Simulation summary

Compound & Symmetry & System & Theory & Remark & Result \\
\hline
Sb2 Se1 Te2 & - & nanosheet, untwisted bilayer, Se over deeper-lying Te & DFT-LDA & - & calculated minimum direct band gap 0.411 eV \\
tetragonal Cd2 Pb1 S3 & I$\bar{4}$m2 & - & DFT (PBEsol) & doubtful & average high-frequency dielectric constant 6.734; long-wavelength refractive index n$_{∞}$ averaged over polarisation directions 2.595 \\
cubic C1 Li1 Mn1 & F$\bar{4}$3m & - & DFT (r2SCAN) & - & magnetic moment per atom 0.00 Bohr magnetons per atom \\
hexagonal Cr5 O12 & P622 & - & r2SCAN+U & - & maximum local magnetic moment 2.38 μB; magnetic polarization J 0.28 T; magnetic energy difference ΔE = E$_{other}$ − E$_{FM}$ (lowest-energy other order) 2 meV per magnetic atom \\